| crystal | space group | case | method | LDA energy relative to the mixture of competing phases [meV per atom] |
|---|---|---|---|---|
| Na2Si3O7 (sodium trisilicate) | C2/c, No. 15 | compare: mixture | LDA against the same mixture | 9 |
| YGeI | P-3m1, No. 164 | compare: mixture | LDA against the same mixture | 29 |
| RbLuHfO4 | Pmc2_1, No. 26 | compare: mixture | LDA against the same mixture | 23 |